Computed values

Ca2NF (calcium nitride fluoride) (#164) was studied in PBE, where its volume of the unit cell (4 atoms) equals 64.52 Å³.
Within PET-OMat-S (machine-learned potential), the Ti-Ag-Cu-Al compound Ti2AgCu3Al2 (#6) is found to have a volume of the unit cell (8 atoms) of 117.7 Å³.
Within r2SCAN, the magnesium zinc oxide Mg3ZnO4 (#65) is found to have a unit cell volume of 150.4 Å³, a number of formula units Z of 2 and a volume per atom of 9.400 Å³.
Within PET-MAD-S 1.6 (machine-learned potential), W2B (tungsten hemiboride) (#60) is found to have a unit-cell volume (Z = 4) of 156.4 Å³.
Within r2SCAN, LiB6N4 (#164) is found to have a unit-cell volume (Z = 6) of 612.5 Å³.
the Pd-Ni compound PdNi (#221) was studied in HSE06, where its unit cell volume equals 26.33 Å³ and its number of atoms in the cell equals 2.
Within PBEsol, V2CSi (#166) is found to have a volume of the conventional unit cell (hexagonal axes) of 135.8 Å³ and a number of atoms in the cell of 12.
Within r2SCAN, the copper indium aluminum telluride CuIn4AlTe8 (#111) is found to have a unit cell volume (14 atoms) of 481.9 Å³ and a volume per atom of 34.42 Å³.
the europium zinc phosphide EuZn2P2 (#164) was studied in r2SCAN, where its conventional cell volume (Z = 1) equals 98.35 Å³.
the Nb-Rh-Al compound NbRh4Al5 (#123) was studied in BEEF-vdW, where its unit cell volume (10 atoms) equals 142.6 Å³ and its volume per atom equals 14.26 Å³.
LuCoGeO5 (#55) was studied in r2SCAN, where its conventional cell volume (32 atoms) equals 329.3 Å³.
the lithium manganese oxide Li4Mn3O8 (#22) was studied in r2SCAN+U, where its volume of the unit cell equals 516.6 Å³ and its number of atoms in the cell equals 60.
RbSnBr2I (#123) was studied in PBE+SOC, where its unit-cell volume equals 216.2 Å³, its number of atoms in the cell equals 5 and its volume per atom equals 43.24 Å³.
the Sr-Cd compound SrCd2 (#74) was studied in r2SCAN+D3(BJ)-ATM, where its volume of the unit cell (12 atoms) equals 341.2 Å³ and its volume per atom equals 28.43 Å³.
Within SevenNet-0 (machine-learned potential), ordered HgSe0.5Te0.5 (#156) is found to have a unit cell volume of 136.0 Å³, a number of atoms in the cell of 4 and a volume per atom of 33.99 Å³.
K2CaCdBiSb (I212121) was studied in PBE0, where its unit cell volume (Z = 4) equals 860.1 Å³ and its volume per atom equals 35.84 Å³.
Within rigid-ion Morse (force field), Li2CaGeO4 (lithium calcium germanate) (#121) is found to have a unit cell volume (16 atoms) of 176.6 Å³ and a volume per atom of 11.04 Å³.
the barium lead tantalum oxide Ba3PbTa2O9 (#164) was studied in PBEsol, where its volume of the conventional unit cell equals 236.1 Å³ and its number of atoms in the cell equals 15.
Hf8Si7Ge (#12) was studied in PET-MAD-S 1.6 (machine-learned potential) (remark: doubtful: it relaxed to a cell whose proportions differ from the given one's by over 8%), where its unit cell volume equals 568.2 Å³ and its number of formula units Z equals 2.
Within SevenNet-l3i5+D3(BJ) (machine-learned potential), Sr2TiPtO6 (I4/m) is found to have a unit-cell volume (20 atoms) of 243.3 Å³.
CuTeS (#198) was studied in r2SCAN, where its unit cell volume equals 242.0 Å³, its number of atoms in the cell equals 12 and its volume per atom equals 20.17 Å³.
Within r2SCAN, FeSi-type RuGe is found to have a unit cell volume of 114.4 Å³ and a number of atoms in the cell of 8.
Within PET-MAD-S 1.6 (machine-learned potential), Ca3SeTe2 (#164) is found to have a cell volume V (6 atoms) of 182.0 Å³.
Within PET-MAD-S 1.6 (machine-learned potential), elemental silicon-I is found to have a unit cell volume of 161.4 Å³, a number of atoms in the cell of 8 and a volume per atom of 20.18 Å³.